First-principles data

crystal & symmetry & theory & result \\
\hline
NbV$_2$ & No. 227 & DFT (r2SCAN) & average QTAIM atomic volume of Nb 17.3 Å3; average QTAIM atomic volume of V 14.0 Å3 \\
Ag$_2$GeHgSSe$_3$ & No. 8 & r2SCAN+rVV10 & average QTAIM atomic volume of Ag 22.5 Å3; average QTAIM atomic volume of Hg 26.2 Å3; average QTAIM atomic volume of Ge 15.3 Å3; average QTAIM atomic volume of Se 29.1 Å3; average QTAIM atomic volume of S 25.7 Å3 \\
Ca3GeTe4 & Pmn21 & r2SCAN+rVV10 & average QTAIM atomic volume of Ca 14.7 Å3; average QTAIM atomic volume of Ge 22.4 Å3; average QTAIM atomic volume of Te 46.0 Å3 \\
C$_{12}$H$_{17}$FN$_2$O$_3$ & No. 2 & r2SCAN+rVV10 & average QTAIM atomic volume of C 7.5 Å3; average QTAIM atomic volume of H 6.5 Å3; average QTAIM atomic volume of O 16.6 Å3; average QTAIM atomic volume of N 12.1 Å3; average QTAIM atomic volume of F 16.2 Å3 \\
Se$_3$SnTl & No. 2 & r2SCAN+rVV10 & average QTAIM atomic volume of Tl 31.9 Å3; average QTAIM atomic volume of Sn 18.6 Å3; average QTAIM atomic volume of Se 31.8 Å3 \\
YPd2GeSi & I4mm & DFT (r2SCAN) & average QTAIM atomic volume of Y 15.6 Å3; average QTAIM atomic volume of Pd 19.1 Å3; average QTAIM atomic volume of Ge 18.8 Å3; average QTAIM atomic volume of Si 15.1 Å3 \\
In$_2$MgSr$_4$ & No. 166 & DFT (r2SCAN) & average QTAIM atomic volume of Sr 25.6 Å3; average QTAIM atomic volume of Mg 32.4 Å3; average QTAIM atomic volume of In 66.3 Å3 \\
C11H11NO4 & P21 & r2SCAN+rVV10 & average QTAIM atomic volume of C 9.0 Å3; average QTAIM atomic volume of H 5.8 Å3; average QTAIM atomic volume of O 16.3 Å3; average QTAIM atomic volume of N 13.3 Å3 \\
O$_4$PbSr$_2$ & No. 55 & DFT (r2SCAN) & average QTAIM atomic volume of Sr 16.7 Å3; average QTAIM atomic volume of Pb 14.8 Å3; average QTAIM atomic volume of O 15.4 Å3 \\
AuCa$_8$Rh$_2$ & No. 8 & DFT (r2SCAN) & average QTAIM atomic volume of Ca 19.7 Å3; average QTAIM atomic volume of Rh 59.1 Å3; average QTAIM atomic volume of Au 55.0 Å3 \\
C$_9$H$_{11}$Cd$_2$NO$_{13}$ & No. 2 & r2SCAN+rVV10 & average QTAIM atomic volume of N 12.3 Å3; average QTAIM atomic volume of H 2.2 Å3; average QTAIM atomic volume of Cd 14.1 Å3; average QTAIM atomic volume of C 6.8 Å3; average QTAIM atomic volume of O 16.1 Å3 \\
CoGeNp & No. 2 & DFT (r2SCAN) & average QTAIM atomic volume of Np 23.0 Å3; average QTAIM atomic volume of Co 13.0 Å3; average QTAIM atomic volume of Ge 20.8 Å3 \\
ErCuW2O8 & P2/c & DFT (r2SCAN) & average QTAIM atomic volume of Er 12.6 Å3; average QTAIM atomic volume of Cu 11.0 Å3; average QTAIM atomic volume of W 9.1 Å3; average QTAIM atomic volume of O 12.8 Å3 \\
O$_4$PdRu & No. 65 & DFT (r2SCAN) & average QTAIM atomic volume of Pd 11.0 Å3; average QTAIM atomic volume of Ru 10.4 Å3; average QTAIM atomic volume of O 10.6 Å3 \\
AgBr$_6$Fr$_2$La & No. 225 & r2SCAN+rVV10 & average QTAIM atomic volume of Fr 46.1 Å3; average QTAIM atomic volume of Ag 19.2 Å3; average QTAIM atomic volume of La 21.1 Å3; average QTAIM atomic volume of Br 40.1 Å3 \\
Mo$_8$NbW$_3$ & No. 65 & DFT (r2SCAN) & average QTAIM atomic volume of Nb 14.2 Å3; average QTAIM atomic volume of W 16.5 Å3; average QTAIM atomic volume of Mo 15.9 Å3 \\
Ba3H5Cl & Cmcm & DFT (r2SCAN) & average QTAIM atomic volume of Ba 27.9 Å3; average QTAIM atomic volume of H 13.8 Å3; average QTAIM atomic volume of Cl 36.4 Å3 \\
Y2PtAl3 & R-3m & DFT (r2SCAN) & average QTAIM atomic volume of Y 16.1 Å3; average QTAIM atomic volume of Pt 32.2 Å3; average QTAIM atomic volume of Al 17.1 Å3 \\
LaPN2 & C2/c & DFT (r2SCAN) & average QTAIM atomic volume of La 19.6 Å3; average QTAIM atomic volume of P 15.8 Å3; average QTAIM atomic volume of N 17.3 Å3 \\
Nb$_9$O$_{25}$W & No. 5 & r2SCAN+U & average QTAIM atomic volume of Nb 9.5 Å3; average QTAIM atomic volume of W 10.7 Å3; average QTAIM atomic volume of O 15.1 Å3 \\
Cl$_8$Li$_2$MnTl & No. 2 & r2SCAN+U & average QTAIM atomic volume of Li 3.9 Å3; average QTAIM atomic volume of Tl 18.0 Å3; average QTAIM atomic volume of Mn 9.8 Å3; average QTAIM atomic volume of Cl 30.8 Å3 \\
CoO$_{14}$S$_2$Te$_2$Yb$_2$ & No. 2 & r2SCAN+U & average QTAIM atomic volume of Yb 12.2 Å3; average QTAIM atomic volume of Co 8.9 Å3; average QTAIM atomic volume of Te 20.5 Å3; average QTAIM atomic volume of S 3.5 Å3; average QTAIM atomic volume of O 15.4 Å3 \\
C$_4$H$_3$Cl$_2$NS & No. 14 & r2SCAN+rVV10 & average QTAIM atomic volume of C 9.2 Å3; average QTAIM atomic volume of H 5.6 Å3; average QTAIM atomic volume of N 16.6 Å3; average QTAIM atomic volume of S 24.1 Å3; average QTAIM atomic volume of Cl 29.6 Å3 \\
Ca$_{16}$GaMg$_{12}$ & No. 8 & DFT (r2SCAN) & average QTAIM atomic volume of Ca 20.3 Å3; average QTAIM atomic volume of Mg 46.2 Å3; average QTAIM atomic volume of Ga 54.2 Å3 \\